Computed values

Nb3Si [I-4], neutral Nb vacancy, site 8g at 0.01 0.14 0.24, Nb-rich by r²SCAN => unrelaxed formation energy 3.17 eV, change of net moment 0.0 μB
Fe4CoGa2 [R-3m], neutral Fe vacancy, site 6c at 0 0 0.43, Fe-rich by r²SCAN => unrelaxed formation energy 1.08 eV, change of net moment -1.6 μB
LaCuOS [P4/nmm], neutral oxygen monovacancy, under oxygen-rich conditions by r²SCAN => unrelaxed formation energy 6.65 eV, change of net moment 0.0 μB
NaCuO [I4/mmm], neutral Cu vacancy, Cu-rich by r²SCAN => unrelaxed formation energy 1.86 eV, change of net moment 0.9 μB
Ag6SiO4(SO4) [I41/amd], neutral silicon monovacancy, under silicon-rich conditions by r²SCAN => unrelaxed formation energy 13.52 eV
Cu2GeS3 [Imm2], neutral Cu vacancy, Cu-rich by r²SCAN => unrelaxed formation energy 0.66 eV, change of net moment 0.0 μB
In3Se4 [R-3m], neutral indium monovacancy, Wyckoff 3a, (x, y, z) = (0, 0, 0), In-rich chemical potentials by r²SCAN+rVV10 => unrelaxed formation energy 0.82 eV
FeNiP [P-62m], neutral phosphorus monovacancy, under P-rich growth conditions, lattice site 2d (1/3, 2/3, 0.5) by r²SCAN => unrelaxed formation energy 2.44 eV, change of net moment 0.1 μB
Y5ScN6 [C2/m], neutral yttrium monovacancy, Wyckoff 2a, (x, y, z) = (0, 0, 0), Y-rich chemical potentials by r²SCAN => unrelaxed formation energy 10.56 eV
Ba5ScTi4O15 [Cm], neutral titanium monovacancy, Wyckoff 2a, (x, y, z) = (0.1, 0, 0.46), Ti-rich chemical potentials by r²SCAN => unrelaxed formation energy 16.91 eV, change of net moment -1.4 μB
ordered Ga0.75Al0.25N [P-43m], neutral aluminum monovacancy, under aluminum-rich conditions by r²SCAN => unrelaxed formation energy 10.13 eV, change of net moment 3 μB
Mg2Rh5AlB2 [P4/mbm], neutral Al vacancy, Al-rich by r²SCAN => unrelaxed formation energy 3.86 eV, change of net moment 0.0 μB
Ti9Se2 [Pbam], neutral titanium monovacancy, 4g site at (0.22, 0.21, 0), under Ti-rich conditions by r²SCAN => unrelaxed formation energy 1.82 eV, change of net moment 0.1 μB
ordered Hf0.5Ti0.5O2 [I41/a], neutral hafnium monovacancy, under hafnium-rich conditions by r²SCAN => unrelaxed formation energy 19.60 eV, change of net moment 2 μB
CuGaCl4 [P-42c], neutral copper monovacancy, under copper-rich conditions by r²SCAN => unrelaxed formation energy 0.36 eV
ordered InAs0.75P0.25 [Pmm2], neutral arsenic monovacancy, 1c site (0.5, 0, 0.25), under As-rich conditions by r²SCAN+rVV10 => unrelaxed formation energy 2.85 eV